First-principles data

Q: What does r2SCAN+U give for In3UI7 (P1)?
A: The magnitude of ms(U) with SOC is 1.99 μB and the total spin magnetic moment with spin-orbit coupling is 1.90 μB per formula unit.

Q: What does r2SCAN+rVV10 give for francium lithium plutonium bromide (Fr2LiPuBr6) (Fm-3m)?
A: The magnitude of ms(Pu) with SOC is 4.61 μB and the total spin magnetic moment with spin-orbit coupling is 4.85 μB per formula unit.